r2SCAN gives Sc2ZnGa2 (P4/mbm) an interband ε2 (3 eV) of 10 and an interband ε2 (5 eV) of 12. r2SCAN gives Y<sub>4</sub>Ir<sub>3</sub>Cu (P4/mmm, No. 123) a unscreened plasma energy of free electrons of 4.65 eV, a least unscreened plasma energy over polarisations of 4.58 eV, a lowest plasmon of 10.88 eV, a plasmonic quality −ε1/ε2 at 633 nm of 0.48, a sunlight absorbed by an opaque piece of 40 % and a daylight through a 10 nm film of 44 %. r2SCAN+SOC predicts that BaAg2SnSe2S2 (C2) (remark: The undoped crystal's own electrons and holes change the coefficient by 10 μV/K or more up to 10¹⁸ per cm³ at 900 K, and the second set's often at heavier doping and lower temperature too. Those values hang on the gap, and on giving electrons and holes the same relaxation time. r2SCAN usually makes a gap too narrow. HSE06 gives these bands a gap of 1.10 eV) has a undoped conductivity over relaxation time (300 K) of 9.7e-06 ×10¹⁸ per Ω m s, a undoped conductivity over relaxation time (600 K) of 0.0082 ×10¹⁸ per Ω m s and a undoped conductivity over relaxation time (900 K) of 0.098 ×10¹⁸ per Ω m s. r2SCAN+rVV10 predicts that NaGa<sub>4</sub>I<sub>5</sub> (I4/m, No. 87) has a hole mass (in the ab plane) of 0.65 m_e and a hole mass (along c) of 0.31 m_e.